First-principles data

When 4H-copper is calculated with MEAM (force field), the unit cell volume is 47.20 Å³ and the number of atoms in the cell is 4.
We ran PET-MAD-S 1.6 (machine-learned potential) on TiSi3O8 in C222 and found that its unit cell volume is 220.7 Å³ and its number of atoms in the cell is 24.
When Cu3Sb2P4 in P-43m is calculated with PBEsol, the unit cell volume (9 atoms) is 187.4 Å³.
When Al₃Mn₄W in P4/mmm, no. 123 is calculated with r2SCAN, the unit cell volume is 105.8 Å³ and the number of formula units Z is 1.
When NiAuBaAs₂ in I-4m2, no. 119 is calculated with r2SCAN, the unit cell volume is 219.4 Å³, the number of formula units Z is 2 and the volume per atom is 21.94 Å³.
When TaNa₃Te₄ in R3m, no. 160 is calculated with PBEsol, the volume of the conventional unit cell (hexagonal axes, Z = 3) is 738.4 Å³ and the volume per atom is 30.77 Å³.
When BaPd2As2 in I4/mmm is calculated with r2SCAN, the unit-cell volume is 424.4 Å³, the number of atoms in the cell is 20 and the volume per atom is 21.22 Å³.
We ran HSE06+D3 on AuCl3 in P21/c and found that its unit cell volume (16 atoms) is 456.0 Å³.
We ran PBEsol on InBNAs in P3m1 and found that its unit cell volume (Z = 1) is 59.15 Å³.
We ran PBE0 on CuAuS in Cmcm, no. 63 and found that its volume of the conventional unit cell is 231.2 Å³ and its number of formula units Z is 4.
We ran vdW-DF on gamma-gallium selenide in R3m, no. 160 and found that its unit-cell volume (hexagonal axes, Z = 6) is 339.0 Å³.
We ran PBEsol on ZnTiO3 in Cmc21 and found that its volume of the conventional unit cell (20 atoms) is 209.4 Å³.
When Cd₂AgCu₃Ge₂Te₈ in C2, no. 5 is calculated with r2SCAN, the unit cell volume is 939.6 Å³ and the number of formula units Z is 2.
We ran HSE06 on potassium magnesium carbonate (K₂Mg(CO₃)₂) in R-3m, no. 166 and found that its unit-cell volume (hexagonal axes) is 405.2 Å³ and its number of formula units Z is 3.
We ran BEEF-vdW on Sn₂RbBr₅ in I4/mcm, no. 140 and found that its unit cell volume (32 atoms) is 1170 Å³ and its volume per atom is 36.57 Å³.
We ran SCC-DFTB (tight binding) on lonsdaleite (carbon) in P6₃/mmc, no. 194 and found that its unit cell volume is 22.57 Å³, its number of atoms in the cell is 4 and its volume per atom is 5.643 Å³.
When AuCrO2 in C2/m is calculated with PBEsol, the cell volume is 92.66 Å³ and the number of atoms in the cell is 8.
We ran HSEsol on GdNO₅H₂ in P2₁, no. 4 and found that its unit-cell volume is 176.8 Å³ and its number of formula units Z is 2.
When Hf2ZrTiO8 in P2 is calculated with SevenNet-l3i5 (machine-learned potential), the unit cell volume is 164.7 Å³ and the number of formula units Z is 1.
When nickel (Ni) in Im-3m, no. 229 is calculated with EAM (force field), the cell volume is 22.23 Å³ and the number of atoms in the cell is 2.
When Cd₃SbClI₂ in Pm, no. 6 is calculated with HSE12s, the volume of the conventional unit cell (Z = 1) is 275.6 Å³.
We ran r2SCAN on AuCaBaO₂Cl in P2/m, no. 10 and found that its conventional cell volume is 268.6 Å³, its number of atoms in the cell is 12 and its volume per atom is 22.39 Å³.
When hexagonal WC in P-6m2 is calculated with r2SCAN+SOC, the volume of the unit cell (Z = 1) is 20.81 Å³ and the volume per atom is 10.40 Å³.
When β-lithium sulfate in P2₁/c, no. 14 is calculated with PBEsol, the volume of the unit cell is 331.7 Å³ and the number of atoms in the cell is 28.
We ran PET-OMat-S (machine-learned potential) on Ni₂PdB in Cmcm, no. 63 and found that its volume of the unit cell is 168.2 Å³ and its number of formula units Z is 4.
We ran r2SCAN+D4 on antimony sulfide (Sb₂S₃) in P2₁/m, no. 11 and found that its volume of the unit cell (10 atoms) is 252.7 Å³.
When Mo₂VN₃ in R32, no. 155 is calculated with LDA, the unit cell volume (hexagonal axes) is 167.7 Å³ and the number of atoms in the cell is 18.
When CrGaSe₂ in R-3m, no. 166 is calculated with r2SCAN, the volume of the unit cell (hexagonal axes) is 247.6 Å³ and the number of atoms in the cell is 12.
We ran rSCAN on rhombohedral AlBiO₃ and found that its unit cell volume (hexagonal axes, 30 atoms) is 329.5 Å³ and its volume per atom is 10.98 Å³.
We ran PBEsol on La₂BaSe₃ in P-3m1, no. 164 and found that its volume of the conventional unit cell (6 atoms) is 176.4 Å³.
We ran r2SCAN on manganese tetrafluoride (MnF₄) in I4₁md, no. 109 and found that its volume of the unit cell (Z = 4) is 227.2 Å³.
When Ga₇AlP₂As₆ in Cm, no. 8 is calculated with PBEsol, the unit cell volume is 705.2 Å³ and the number of formula units Z is 2.